Within r²SCAN, tetragonal ordered Sn0.125Si0.875 (No. 121) is found to have a lowest optical phonon at the zone centre (negative if imaginary) of 117.5 cm⁻¹, a mean lattice thermal conductivity at 300 K of 42.29 W/(m K), a lattice thermal conductivity across the c axis at 300 K of 44.44 W/(m K), a lattice thermal conductivity along the c axis at 300 K of 37.99 W/(m K) and a mean lattice thermal conductivity at 300 K with a single isotope of each element of 46.26 W/(m K).
Ga3AlNSb3 (Pmm2) was studied in PET-MAD-S 1.6 (machine-learned potential), where its lowest optical phonon at the zone centre (negative if imaginary) equals -57.27 cm⁻¹.
monoclinic ordered ZnS0.25Se0.25Te0.5 (No. 8) (under uniaxial strain of +3% in the [010] direction) was studied in PET-OMat-S (machine-learned potential), where its lowest optical phonon at the zone centre (negative if imaginary) equals 45.25 cm⁻¹.
Within r²SCAN, orthorhombic ordered Sc0.25Ga0.25Al0.5N (No. 25) ((001)-plane biaxial strain: +2%) is found to have a lowest optical phonon at the zone centre (negative if imaginary) of 167.1 cm⁻¹, a mean electronic relative permittivity of 5.211 and a long-wavelength refractive index (mean over directions) of 2.283.
K2BaTa2O7 (I4/mmm) (at 8 GPa) was studied in GGA-PBEsol, where its lowest optical phonon at the zone centre (negative if imaginary) equals 72.83 cm⁻¹.
Within r²SCAN, tetragonal CaMgAu2 (No. 123) (+1.2% shear deformation between [100] and [001]) is found to have a lowest optical phonon at the zone centre (negative if imaginary) of 59.14 cm⁻¹.
Within HSE, tetragonal CaCdGe (No. 129) is found to have a lowest optical phonon at the zone centre (negative if imaginary) of 80.32 cm⁻¹.
hexagonal Hf5TiS6 (No. 189) (+2% biaxial strain in (0001), no Poisson relaxation) was studied in r²SCAN, where its lowest optical phonon at the zone centre (negative if imaginary) equals 118.9 cm⁻¹.
Within optB88-vdW, MgLaCu2 (Fm-3m) (+1.2% biaxial strain in the (111) plane) is found to have a lowest optical phonon at the zone centre (negative if imaginary) of 49.34 cm⁻¹.
Pd2AuZn3 (P4/mmm) (+1% biaxial strain in the (001) plane) was studied in GGA-PBEsol, where its lowest optical phonon at the zone centre (negative if imaginary) equals 63.22 cm⁻¹.
trigonal CsNaCrCl6 (No. 149) (in the unit cell of CsNaMoCl6) was studied in GGA-PBEsol, where its lowest optical phonon at the zone centre (negative if imaginary) equals 14.44 cm⁻¹.
Within MACE-MPA-0 (machine-learned potential), hexagonal Nb4B2SnTe (No. 187) is found to have a lowest optical phonon at the zone centre (negative if imaginary) of 74.98 cm⁻¹.
Within GGA-PBEsol, chalcopyrite zinc silicon nitride ((110)-plane biaxial strain: +1%) is found to have a lowest optical phonon at the zone centre (negative if imaginary) of 175.4 cm⁻¹.
Within GGA-PBEsol, trigonal PdAgCu (No. 156) is found to have a lowest optical phonon at the zone centre (negative if imaginary) of 78.73 cm⁻¹, a resistivity from phonons at 300 K (in the basal plane) of 3.180 μΩ cm, a resistivity from phonons at 300 K (along c) of 3.203 μΩ cm, an electron-phonon coupling constant λ of 0.131 and an electrons' mean free path at 300 K of 30.98 nm.
orthorhombic ScGe (scandium monogermanide) (No. 63) (+1.6% biaxial strain in (001), no Poisson relaxation) was studied in r²SCAN, where its lowest optical phonon at the zone centre (negative if imaginary) equals 109.5 cm⁻¹.
orthorhombic IrSi2 (No. 64) was studied in GGA-PBEsol, where its lowest optical phonon at the zone centre (negative if imaginary) equals 104.4 cm⁻¹, its electron-phonon coupling constant λ equals 0.292 and its electrons' mean free path at 300 K equals 12.79 nm.
Within PET-OMat-S (machine-learned potential), Ti2HfN3 (Immm) is found to have a lowest optical phonon at the zone centre (negative if imaginary) of 145.7 cm⁻¹.
Within HISS, tetragonal BaSr2In (No. 139) is found to have a lowest optical phonon at the zone centre (negative if imaginary) of 45.64 cm⁻¹.
orthorhombic AgAsSe (No. 62) was studied in GGA-PBEsol, where its lowest optical phonon at the zone centre (negative if imaginary) equals 19.55 cm⁻¹.
hexagonal ordered Zr2CS0.5Se0.5 (No. 187) was studied in MACE-MPA-0 (machine-learned potential), where its lowest optical phonon at the zone centre (negative if imaginary) equals 84.56 cm⁻¹.
tetragonal Y2CuZnAs2O2 (No. 115) ((110)-plane biaxial strain: +1.6%) was studied in HSE, where its lowest optical phonon at the zone centre (negative if imaginary) equals 45.36 cm⁻¹.
Within DFT-LDA, cubic ScPtAs (No. 216) is found to have a lowest optical phonon at the zone centre (negative if imaginary) of 165.6 cm⁻¹.
Ca2Pd (I4/mmm) was studied in GGA-PBEsol, where its lowest optical phonon at the zone centre (negative if imaginary) equals 100.7 cm⁻¹, its resistivity from phonons at 300 K (in the basal plane) equals 11.57 μΩ cm, its resistivity from phonons at 300 K (along c) equals 8.178 μΩ cm, its electron-phonon coupling constant λ equals 0.138 and its electrons' mean free path at 300 K equals 20.13 nm.
Within AM05, tetragonal Mg2CuAlSe4 (No. 121) is found to have a lowest optical phonon at the zone centre (negative if imaginary) of 63.29 cm⁻¹.